Within r2SCAN, rhombohedral Cu4NaSe3 in R-3m, No. 166 is found to have a volume of the conventional unit cell (hexagonal axes) of 435.6 Å³, a number of atoms in the cell of 24 and a volume per atom of 18.15 Å³.
Within MACE-MPA-0 (machine-learned potential), rhombohedral MnS in R-3m, No. 166 is found to have a volume of the conventional unit cell (hexagonal axes, 6 atoms) of 100.5 Å³.
trigonal CoCs2SeSF in P3m1, No. 156 was studied in PET-OMat-S (machine-learned potential), where its volume of the conventional unit cell equals 143.5 Å³ and its number of atoms in the cell equals 6.
Within r2SCAN+rVV10, rhombohedral K3RhO6H6 in R-3c, No. 167 is found to have a volume of the conventional unit cell (hexagonal axes, 96 atoms) of 1057 Å³.
tetragonal InLa2MgN in P4/mmm, No. 123 was studied in r2SCAN, where its volume of the conventional unit cell (5 atoms) equals 120.2 Å³.
orthorhombic Al8Ni2Rh4RuIr in Imm2, No. 44 was studied in MACE-MPA-0 (machine-learned potential), where its volume of the conventional unit cell (Z = 2) equals 424.0 Å³ and its volume per atom equals 13.25 Å³.
La2MnZnAs2Se2 in P-4m2 was studied in PBEsol (remark: not the ground state), where its volume of the conventional unit cell (8 atoms) equals 170.0 Å³.
antiperovskite InLa3O was studied in LDA, where its volume of the conventional unit cell (5 atoms) equals 122.4 Å³ and its volume per atom equals 24.48 Å³.
monoclinic CuAuK4P2 in C2/m, No. 12 was studied in HSE06, where its volume of the conventional unit cell (16 atoms) equals 438.4 Å³ and its volume per atom equals 27.40 Å³.
tetragonal Pd3Co in I4/mmm, No. 139 was studied in PBEsol, where its volume of the conventional unit cell equals 109.7 Å³, its number of formula units Z equals 2 and its volume per atom equals 13.71 Å³.
Within PBEsol, monoclinic SnCaBaF8 in Cm, No. 8 is found to have a volume of the conventional unit cell (22 atoms) of 350.1 Å³ and a volume per atom of 15.91 Å³.
Within PBEsol, orthorhombic TlAgSe in Pnma, No. 62 is found to have a volume of the conventional unit cell of 280.6 Å³, a number of formula units Z of 4 and a volume per atom of 23.38 Å³.
Within MACE-MPA-0 (machine-learned potential), trigonal Nb7TaN4 in P3m1, No. 156 is found to have a volume of the conventional unit cell (12 atoms) of 162.3 Å³ and a volume per atom of 13.53 Å³.
monoclinic GaHg2AuSe3S in Cm, No. 8 was studied in PBEsol, where its volume of the conventional unit cell (Z = 2) equals 407.0 Å³.
Y4AlS6 in C2 was studied in PBEsol, where its volume of the conventional unit cell (Z = 2) equals 467.9 Å³.
Mo6GaSb in Pm-3 was studied in PBEsol, where its volume of the conventional unit cell (Z = 1) equals 124.1 Å³ and its volume per atom equals 15.51 Å³.
Within r2SCAN+rVV10, orthorhombic AlBiTe in Pnma, No. 62 is found to have a volume of the conventional unit cell (Z = 4) of 383.3 Å³.
Within r2SCAN, orthorhombic LaBa2O3 in Immm, No. 71 is found to have a volume of the conventional unit cell (Z = 2) of 234.7 Å³ and a volume per atom of 19.56 Å³.
tetragonal NiLaLi2O4 in I-42m, No. 121 was studied in r2SCAN+U, where its volume of the conventional unit cell equals 183.4 Å³ and its number of atoms in the cell equals 16.
Within r2SCAN, trigonal AuBaLi2 in P-3m1, No. 164 is found to have a volume of the conventional unit cell of 334.7 Å³, a number of formula units Z of 3 and a volume per atom of 27.89 Å³.
Within r2SCAN, monoclinic Cd3K7Rb3O8 in Cm, No. 8 is found to have a volume of the conventional unit cell (42 atoms) of 854.7 Å³.
tetragonal AlIn4As5 in I-4m2, No. 119 was studied in r2SCAN, where its volume of the conventional unit cell (20 atoms) equals 545.2 Å³.
Within PET-MAD-S 1.6 (machine-learned potential), tetragonal In4RhLaSi2 in P4/mmm, No. 123 is found to have a volume of the conventional unit cell of 175.1 Å³ and a number of atoms in the cell of 8.
Within PET-OMat-S (machine-learned potential), hexagonal WN in P63mc, No. 186 is found to have a volume of the conventional unit cell (Z = 8) of 163.5 Å³.